First-principles data

Crystal  Space group  Method  Result
Mg2Hf2Pd  I4/mmm  HSE06  volume of the conventional unit cell (Z = 2) 204.7 Å³; volume per atom 20.47 Å³
cubic Tb12CuAl3  #229  r²SCAN  volume of the unit cell (32 atoms) 849.6 Å³; volume per atom 26.55 Å³
tetragonal Nb2Si2CN  #99  RPBE  unit cell volume 71.00 Å³; number of formula units Z 1
tetragonal HgMgSeTe  #123  PET-OMat-S (machine-learned potential)  unit cell volume 103.0 Å³; number of formula units Z 1
kesterite Cu2ZnGeS4  I-4  r²SCAN+D3(BJ)  volume of the unit cell 291.6 Å³; number of formula units Z 2
YSc2In2N5  R-3m  PBE  volume of the conventional unit cell (hexagonal axes) 382.7 Å³; number of atoms in the cell 30
W2SiP  P4mm  r²SCAN+rVV10  cell volume V (4 atoms) 55.07 Å³
vacancy-ordered double perovskite Cs2GeCl6  -  PBE  conventional cell volume (36 atoms) 1187 Å³
rhombohedral Al8P7As  #146  PBE  unit cell volume (hexagonal axes) 933.0 Å³; number of formula units Z 3; volume per atom 19.44 Å³
RuIrTeO6  P21  r²SCAN+rVV10  volume of the conventional unit cell 850.3 Å³; number of formula units Z 8
rhombohedral Y2Ge  #166  r²SCAN  volume of the unit cell (hexagonal axes) 275.1 Å³; number of formula units Z 3
NbW  I41/amd  PBE  cell volume V 270.9 Å³; number of atoms in the cell 16; volume per atom 16.93 Å³
B2 PdCu  Pm-3m  SCAN+rVV10  cell volume V (2 atoms) 25.92 Å³; volume per atom 12.96 Å³
tetragonal Pt5Ag  #123  OFR2  volume of the conventional unit cell (Z = 1) 92.13 Å³
Pb4Hf2ZrSnO12  Amm2  PBEsol  volume of the conventional unit cell (Z = 2) 563.6 Å³; volume per atom 14.09 Å³
KBa2ReO6  Fm-3m  vdW-DF3-opt2  unit cell volume (Z = 4) 640.7 Å³